{"formula": "tetragonal Ca2MgAsN", "sg": "P4/mmm", "xc": "DFT (r2SCAN)", "Pugh's ductility index (B/G)": 1.18, "longitudinal speed of sound [km/s]": 6.84, "S-wave velocity VS [km/s]": 4.31, "average sound speed v_avg [km/s]": 4.74, "TD [K]": 528, "minimum phonon thermal conductivity [W m-1 K-1]": 1.2}
{"formula": "Ti4IrC2", "sg": "Cmcm", "xc": "DFT (r2SCAN)", "principal component of the electric field gradient at the carbon site [×10²¹ V/m²]": 0.21, "asymmetry parameter η of the C EFG tensor": 0.59}
{"formula": "tetragonal In(001)/tetragonal RuO2(100) interface", "xc": "r²SCAN+rVV10", "interfacial work of separation [J/m2]": 1.62, "closest atomic contact across the interface [Å]": 2.05, "work function of In minus that of RuO2 [eV]": -1.71}
{"formula": "monoclinic YCrO4F", "sg": "C2/m", "xc": "DFT (r2SCAN)", "principal component of the electric field gradient at the fluorine site [×10²¹ V/m²]": 3.09, "asymmetry parameter η of the F EFG tensor": 0.45}
{"formula": "C4H4N2O3", "sg": "P21/c", "xc": "r²SCAN+rVV10", "electron mass 2° off the a-axis [m_0]": 1.5, "electron effective mass along a direction 2° from the reciprocal axis c* [m_0]": 9.4, "effective electron mass in the b direction [m_0]": 17}
{"formula": "P6/mmm VB2(10-11) on P-4m2 AlInAs2(100) [zincblende (110)]", "xc": "r²SCAN+rVV10", "closest atomic contact across the interface [Å]": 2.09, "interfacial dipole shift [eV]": 0.384}
{"formula": "rhombohedral copper sesquioxide", "sg": "R-3c", "xc": "DFT (r2SCAN)", "magnetization M [μ_B/atom]": 0.0}
{"formula": "YBiO4", "sg": "C2/c", "xc": "DFT (r2SCAN)", "valence-band hole effective mass at an angle of 3° to the reciprocal axis c* [m_0]": 2.8, "hole eff. mass (3° from a) [m_0]": 4.0, "effective hole mass parallel to b [m_0]": 4.7}
{"formula": "K8TiP4", "sg": "Fd-3m", "xc": "r²SCAN+rVV10", "principal component of the electric field gradient at the titanium site [×10²¹ V/m²]": 0.00, "principal component of the electric field gradient at the phosphorus site [×10²¹ V/m²]": 0.52, "asymmetry parameter η of the P EFG tensor": 0.00}
{"formula": "NpAmO5", "sg": "C2/c", "xc": "DFT (r2SCAN)", "formation enthalpy [eV atom⁻¹]": -3.0}
{"formula": "V2Mn3CoSi2", "sg": "R3m", "xc": "DFT-PBEsol", "frequency of the lowest Γ-point optical mode (negative values denote imaginary frequencies) [cm-1]": 191.0}
{"formula": "monoclinic Be2Si2As3P", "sg": "C2", "xc": "DFT (r2SCAN)", "G [GPa]": 67.0, "E [GPa]": 160, "lateral contraction ratio ν": 0.20, "calculated density [g/cm^3]": 3.73, "hydrostatic bulk modulus [GPa]": 87.7, "AU": 0.28}